Computed values

compound	symmetry	method	result
Ga3O7P	R3m	GGA-PBE	cell volume (hexagonal axes, Z = 3) 379.9 Å³
Fe3Mn4NiO8	R-3	PBE+U	cell volume (hexagonal axes, 48 atoms) 523.2 Å³
Na2S5	C2/m	SevenNet-l3i5 (machine-learned potential)	cell volume 312.9 Å³; number of atoms in the cell 14
AlMo2TaW2	I4/mmm	r²SCAN+D3(BJ)-ATM	cell volume (24 atoms) 379.4 Å³
L12 AlCu3	-	GGA-PBEsol	cell volume (4 atoms) 47.89 Å³; volume per atom 11.97 Å³
B6NbSc2	P6/mmm	GGA-PBEsol	cell volume (Z = 1) 84.95 Å³
rock-salt CNb	-	GGA-PBEsol	cell volume 88.13 Å³; number of formula units Z 4
AgAsSr2	R-3m	HSE	cell volume (hexagonal axes) 422.7 Å³; number of formula units Z 3
AuSn	Cmmm	WC	cell volume (4 atoms) 85.40 Å³
Mn2Fe2PtNi3	C2/m	GGA-PBEsol	cell volume (Z = 2) 185.9 Å³; volume per atom 11.62 Å³
Si8W3Zr	Cm	GGA-PBEsol	cell volume (24 atoms) 344.9 Å³; volume per atom 14.37 Å³
C2MoN4Ti5	R3m	r²SCAN	cell volume (hexagonal axes) 350.6 Å³; number of formula units Z 3
HPd3Tl	Pm-3m	r²SCAN	cell volume (5 atoms) 68.65 Å³
BIn2N4Sc	Cm	DFT-LDA	cell volume (Z = 2) 195.7 Å³
Ni2O3	R-3c	r²SCAN	cell volume (hexagonal axes, Z = 6) 267.0 Å³; volume per atom 8.900 Å³
FO2Ta	P4_2/mmc	PET-OMat-S (machine-learned potential)	cell volume (Z = 2) 123.1 Å³
NNa2Rh	Immm	r²SCAN	cell volume (Z = 2) 140.5 Å³
NaLiCoS2	Cm	PET-OMat-S (machine-learned potential)	cell volume (10 atoms) 177.8 Å³
GeNi2Ti	Fm-3m	r²SCAN	cell volume (Z = 4) 198.1 Å³
Hf4S7Se	P3m1	r²SCAN+D3(BJ)	cell volume 273.4 Å³; number of formula units Z 1
HfO2	P42/nmc	PET-OMat-S (machine-learned potential)	cell volume 67.49 Å³; number of atoms in the cell 6
STe5Ti3	P3m1	r²SCAN+D3(BJ)	cell volume 232.7 Å³; number of formula units Z 1
AlCTa2	P6_3/mmc	DFT-LDA	cell volume (8 atoms) 110.6 Å³
C6H4BrNO3	P21/c	r²SCAN+rVV10	cell volume 693.6 Å³; number of formula units Z 4
F3La	P6_3/mmc	PBE0	cell volume 110.2 Å³; number of atoms in the cell 8
C2MoTa	P4/mmm	r²SCAN	cell volume (Z = 1) 42.98 Å³; volume per atom 10.75 Å³
C3O2Zr6	C2/m	r²SCAN	cell volume (Z = 2) 303.2 Å³
O2Se	Pmc2_1	PET-OMAD-S+D3(BJ) (machine-learned potential)	cell volume 162.0 Å³; number of formula units Z 4
L12 Pd3Ti	-	r²SCAN	cell volume (4 atoms) 59.00 Å³
BaC4Mg3N8	R-3m	r²SCAN	cell volume (hexagonal axes) 620.1 Å³; number of atoms in the cell 48
CaCoAgGe	P4/nmm	r²SCAN	cell volume 155.5 Å³; number of atoms in the cell 8
CaI6LaNa	P312	GGA-PBEsol	cell volume (Z = 1) 367.8 Å³